When SnPt$_2$CaSb (#11) is calculated with r²SCAN, the mean atomic volume is 22.4 A^3/atom.